Calculated properties

Co1 Mn2 Ni1 in P4/mmm, no. 123 by r²SCAN -> mean interband ε2 from 800 to 2500 nm 29
Au3 Ca2 Sr2 in R-3m, no. 166 by r²SCAN -> mean Bader basin volume (Sr) 23.1 Å³, mean Bader basin volume (Ca) 15.3 Å³, mean Bader basin volume (Au) 42.2 Å³
B11Co79Si10 metallic glass by r²SCAN (remark: a learned potential made the glass) -> density 8.14 g/cm³
Cd1 S1 Se1 Zn1 in R3m, no. 160 by r²SCAN, static, by perturbation theory -> largest static d for like polarisations 39.30 pm/V, powder-averaged static d 17.60 pm/V
Ce1 Ni2 Zn1 in P63/mmc, no. 194 by r²SCAN -> energy of formation -0.33 eV/atom
Mg8 Pt6 Sc1 in R-3, no. 148 by rVV10 (remark: doubtful: it includes the strain energy of another functional's geometry) -> energy of formation -0.77 eV/atom
Ce1 K1 Li1 S3 in P21/m, no. 11 by r²SCAN+rVV10 shifted to the HSE06 gap -> calculated onset above band gap 0.24 eV, onset of direct absorption at 10 per μm 2.66 eV, direct absorption at 589 nm 0.00 per μm, efficiency of an ideal solar cell 0.5 μm thick by direct absorption 11.8 %
bixbyite indium(III) oxide, bismuth substituting for indium (Bi(In)), site 24d at 0.28 0 0.25, in the growth that favours it most by r²SCAN with HSE06 band edges (remark: further charges may be stable) -> formation energy with Fermi level in mid gap -0.21 eV
Cu4 Ga1 In3 O8 in P-3m1, no. 164 by PET-MAD-S 1.6 (machine-learned potential) -> volume 13.0 Å³/atom
interface of GaAs with Hg0.1875Zn0.8125S0.5Se0.5, strained to GaAs (110) by HSE06 + spin-orbit coupling (remark: this method failed a lab check: barrier for electrons) -> electron barrier from the first layer into the second -0.300 eV
La2C3 in I-43d, (110) surface by r²SCAN -> surface energy 0.82 J/m2
Bi1 Ge1 Na1 Te3 in P3m1, no. 156 by strained cells' levels (r²SCAN, without spin-orbit coupling) -> electrons' deformation potential 3.7 eV
Fe3Al2Si4(010)/LaYO3(001) junction by r²SCAN+rVV10 (remark: this method failed a lab check: work of separation) -> work of separation 2.33 J/m²
Ba1 Bi2 Pd1 in Cmcm, no. 63 by r²SCAN+rVV10 -> states at the Fermi level per eV per atom of its element (Ba 5d) 0.26, states at the Fermi level per eV per atom of its element (Pd 4d) 0.19, states at the Fermi level per eV per atom of its element (Bi 6s) 0.025, states at the Fermi level per eV per atom of its element (Bi 6p) 0.36
Ag1 Cu3 Zn2 in C2/m, no. 12 by r²SCAN -> unscreened plasma energy of free electrons 8.27 eV, least unscreened plasma energy over polarisations 7.36 eV, lowest plasmon 10.20 eV, plasmonic quality −ε1/ε2 at 633 nm 6.2, sunlight absorbed by an opaque piece 16 %, daylight through a 10 nm film 54 %
BeZnTeSe in Pmc21 by PBEsol+D3(BJ) -> mean electron mass 0.31 m_e